First-principles data

Mg5Ag4Ga4 (I4/m) was studied in r2SCAN, where its Vzz at the Ag nucleus equals -1.94 ×10²¹ V/m², its EFG asymmetry parameter η at the Ag site equals 0.17, its Vzz at the Ga nucleus equals 3.45 ×10²¹ V/m², its EFG asymmetry parameter η at the Ga site equals 0.29, its magnitude of the Ga quadrupole coupling constant equals 14.3 MHz and its highest zero-field quadrupole resonance frequency of the Ga nuclei equals 7.23 MHz.
Within r2SCAN, ScEuGe2O7 (C2) is found to have a Vzz at the Sc nucleus of -3.31 ×10²¹ V/m², an EFG asymmetry parameter η at the Sc site of 0.45, a magnitude of the Sc quadrupole coupling constant of 17.6 MHz, a highest zero-field quadrupole resonance frequency of the Sc nuclei of 3.70 MHz, a Vzz at the Ge nucleus of 6.44 ×10²¹ V/m² and an EFG asymmetry parameter η at the Ge site of 0.36.
InZn4Ag5 (P4/mmm) was studied in r2SCAN, where its Vzz at the In nucleus equals -1.74 ×10²¹ V/m², its EFG asymmetry parameter η at the In site equals 0.00, its magnitude of the In quadrupole coupling constant equals 32.5 MHz and its highest zero-field quadrupole resonance frequency of the In nuclei equals 5.41 MHz.
InZn3Ag3 (P63/m) was studied in r2SCAN, where its Vzz at the Ag nucleus equals -1.68 ×10²¹ V/m², its EFG asymmetry parameter η at the Ag site equals 0.44, its Vzz at the Zn nucleus equals -1.50 ×10²¹ V/m², its EFG asymmetry parameter η at the Zn site equals 0.00, its magnitude of the Zn quadrupole coupling constant equals 4.41 MHz and its highest zero-field quadrupole resonance frequency of the Zn nuclei equals 1.32 MHz.
GaAu2Ca2 (Immm) was studied in r2SCAN, where its Vzz at the Ca nucleus equals 1.33 ×10²¹ V/m², its EFG asymmetry parameter η at the Ca site equals 0.82, its magnitude of the Ca quadrupole coupling constant equals 1.31 MHz, its highest zero-field quadrupole resonance frequency of the Ca nuclei equals 0.261 MHz, its Vzz at the Ga nucleus equals 1.84 ×10²¹ V/m² and its EFG asymmetry parameter η at the Ga site equals 0.83.
CuP2 (copper diphosphide) (P21/c) was studied in r2SCAN, where its Vzz at the Cu nucleus equals 4.23 ×10²¹ V/m², its EFG asymmetry parameter η at the Cu site equals 0.48, its magnitude of the Cu quadrupole coupling constant equals 22.5 MHz and its highest zero-field quadrupole resonance frequency of the Cu nuclei equals 11.7 MHz.
Within r2SCAN, NiMg2LaSr (P4/mmm) is found to have a Vzz at the Ni nucleus of 15.3 ×10²¹ V/m², an EFG asymmetry parameter η at the Ni site of 0.00, a magnitude of the Ni quadrupole coupling constant of 59.9 MHz and a highest zero-field quadrupole resonance frequency of the Ni nuclei of 30.0 MHz.
Within r2SCAN, ScVO4 (scandium orthovanadate) (C2/m) is found to have a Vzz at the Sc nucleus of -2.27 ×10²¹ V/m², an EFG asymmetry parameter η at the Sc site of 0.84, a magnitude of the Sc quadrupole coupling constant of 12.1 MHz, a highest zero-field quadrupole resonance frequency of the Sc nuclei of 2.40 MHz, a Vzz at the V nucleus of -4.08 ×10²¹ V/m² and an EFG asymmetry parameter η at the V site of 0.66.